Simulation summary

When Na3LiZnTeO6 [C2, monoclinic] is calculated with r2SCAN, the mean electron effective mass is 0.44 m_e.
We ran r2SCAN on cesium metazirconate [Cmcm, orthorhombic] and found that its mean electron effective mass is 0.91 m_e.
When HgMg2S3 [P3m1, trigonal] is calculated with HLE17, the mean electron effective mass is 0.27 m_e.
When Pb2YSbO6 [Fm-3m, cubic] (fixed Ba2YSbO6 cell) is calculated with PBEsol, the mean electron effective mass is 0.30 m_e.